Computed values

SnCeNa2Se4 in P2/m; r²SCAN+rVV10; ρλ along the worst axis 91.6 ×10⁻¹⁶ Ω m²; transport spin polarization Pt -27 %